{"formula": "tetragonal Ag₁₅In₄Sn", "sg": "P4/mmm", "case": "neutral In vacancy (site 2 of 2), supercell of 40 atoms", "xc": "DFT (PBEsol)", "density of electronic states g(E) within roughly 0.4 eV on either side of the Fermi level [states/eV per atom]": 0.303}
{"formula": "orthorhombic Mn₂ZnGaGe₂", "sg": "Cmcm", "xc": "r2SCAN meta-GGA", "density of electronic states g(E) within roughly 0.4 eV on either side of the Fermi level [states/eV per atom]": 0.466, "spin polarization near EF [%]": -3.50, "highest phonon frequency at q = 0 for the cell used in the calculation [cm⁻¹]": 282.6, "maximum site-projected spin moment [μB]": 2.745}